| Compound | Space group | Case | Functional | Remark | Result |
|---|---|---|---|---|---|
| Ni-Cu compound NiCu2 | P-3m1 | - | r²SCAN | - | distance between the nearest nickel and copper atoms 2.49 Å |
| LaZnHfAs3 | P21/m | -1.2% uniaxial strain along [001] | r²SCAN | - | V/N 22.9 Å³ per atom |
| Mo-Fe-Ni compound MoFe2Ni | P4/mmm | - | r²SCAN | - | reflectivity at 450 nm 68 %; reflectivity at 550 nm 65 %; reflectivity at 633 nm 66 %; reflectivity at 650 nm 65 % |
| sodium aluminum zirconium oxide NaAlZrO4 | I-4 | - | PBEsol | - | elastic tensor component C13 27.69 GPa; elastic tensor component C33 52.06 GPa; elastic tensor component C44 20.35 GPa; Hill-averaged Poisson ratio 0.279; polycrystalline longitudinal sound velocity 4.684 km s⁻¹; S-wave velocity of the polycrystalline material 2.592 km s⁻¹ |
| copper gold sulfide Cu3AuS2 | P1 | - | r2SCAN with spin–orbit coupling | The undoped crystal's own electrons and holes change the coefficient by 10 μV/K or more up to 10¹⁸ per cm³ at 600 K and up to 10¹⁹ at 900 K, and the second set's often at heavier doping and lower temperature too. Those values, of which some even have their sign reversed, hang on the gap, and on giving electrons and holes the same relaxation time. r2SCAN usually makes a gap too narrow. HSE06 gives these bands a gap of 1.12 eV | ratio of electrical conductivity to relaxation time at 300 K without doping 0.00011 ×10¹⁸ per Ω m s; ratio of electrical conductivity to relaxation time at 600 K without doping 0.038 ×10¹⁸ per Ω m s; ratio of electrical conductivity to relaxation time at 900 K without doping 0.36 ×10¹⁸ per Ω m s |
| K2NaSbO4 | I-4 | - | HSE06 | - | theoretical direct band gap 4.480 eV |
| Cr-Ni-Cu compound CrNi5Cu2 | I4/mmm | Fe_Cr center, 1 in 4 | r²SCAN | - | cell length a 3.542 Å; unit cell dimension c 13.96 Å; average nearest-neighbor distance at the 12-coordinate dopant site 2.476 Å; relative change in volume per atom 0.088 % |
| SiTe2 (silicon ditelluride) | Ibam | +0.75% biaxial strain in the (001) plane | vdW-DF-cx | - | E_strained − E_unstrained 0.437 meV/atom; mean in-plane stress σ_∥ (positive = tensile) 0.289 GPa |
| Mo3B2(100)/MgSiAs2(101) interface | - | - | r2SCAN+rVV10 | this method failed a lab check: work of separation | work of separation per unit area 2.95 J/m² |
| Sr-Au-In compound Sr12Au6In | Im-3 | - | r²SCAN | - | V/N 36.3 Å³ per atom |
| Cu4PbSiS4Se2 | Cm | -3.6% biaxial strain in the (001) plane | SevenNet-0 (machine-learned potential) | - | E_strained − E_unstrained 13.15 meV/atom; mean in-plane stress σ_∥ (positive = tensile) -2.878 GPa |
| Sr4Hf3O10 | I4/mmm | - | r²SCAN | - | crystallographic density D_x 7.06 g/cm3; E_hull (compound itself excluded from the hull) 29 meV/atom; atomization energy per atom 6.77 eV atom⁻¹ |
| bcc W(100)/Sr4P2O(001) interface | - | - | r2SCAN+rVV10 | - | shortest interfacial contact distance 2.58 Å; interfacial dipole energy 2.87 eV |
| europium tin iodide EuSn3I8 | R-3m | - | r2SCAN+rVV10 | - | total magnetic moment per atom 0.58 Bohr magnetons per atom |
| lanthanum manganese oxide LaMnO4 | I4_1/amd | at 300 K | r2SCAN+U | - | median mean free path of heat-carrying phonons 38 nm; median v_g (heat carriers) 3.3 km s⁻¹; median lifetime of heat-carrying phonons 12 ps |
| La2GeTaN5 | Cmc21 | - | r2SCAN shifted to the HSE06 gap | - | theoretical absorption onset energy minus bandgap 0.43 eV; energy at which direct absorption first reaches 10 per micrometre 2.99 eV; α_dir(589 nm) 2.2 per μm; theoretical maximum power conversion efficiency of a 0.5 μm thick solar cell from direct absorption 17.8 % |
| NaAlF4(010)/AlP(100) interface | - | - | r2SCAN+rVV10 | - | work of separation per unit area 0.571 J/m²; shortest interfacial contact distance 1.96 Å; interfacial dipole energy -2.79 eV |
| Ni-Pd-Ga compound Ni2Pd8Ga | C2/m | - | PBEsol+DMFT | - | highest long-lived on-site d-electron moment in the paramagnetic (PM) phase 0.785 μ_B; instantaneous d-shell moment (maximum over sites) 1.053 μ_B |
| PbGaTeO6 | P-31c | - | r²SCAN | - | imaginary part of the interband dielectric function at 3 eV 2.6; imaginary part of the interband dielectric function at 5 eV 0.81 |
| sodium calcium tantalum phosphide Na5CaTaP4 | Cc | - | r2SCAN with spin–orbit coupling | - | spin-orbit-induced spin splitting in the valence band 3 meV; conduction-electron spin splitting 0.00 meV; k-linear conduction-band spin-splitting coefficient 0.06 eV Å |
| P6/mmm La10Si8O3(10-10) on P63/mmc Ru(0001) | - | - | r2SCAN+rVV10 | - | work of separation per unit area 3.36 J/m²; shortest interfacial contact distance 2.40 Å; work function difference (La10Si8O3 minus Ru) -2.14 eV |
| magnesium platinum titanium oxide Mg15PtTi16O48 | P1 | - | r²SCAN | - | crystallographic density D_x 4.23 g/cm3; E_hull (compound itself excluded from the hull) 50 meV/atom; atomization energy per atom 6.16 eV atom⁻¹ |
| YScC3N6 | Cm | - | HSE06 | - | E_onset (α = 10 μm⁻¹) 4.288 eV; reflectance R at λ = 589 nm 14.51 %; n(589 nm) 2.231; imaginary refractive index (589 nm) 0.000; n(193 nm) 2.186; imaginary refractive index (193 nm) 1.291 |
| neodymium palladium germanide Nd2Pd3Ge5 | Ibam | - | r²SCAN | - | partial DOS of Nd 5d states at E_F per eV and Nd atom 0.33; partial DOS of Pd 4d states at E_F per eV and Pd atom 0.21; partial DOS of Ge 4s states at E_F per eV and Ge atom 0.067; partial DOS of Ge 4p states at E_F per eV and Ge atom 0.23 |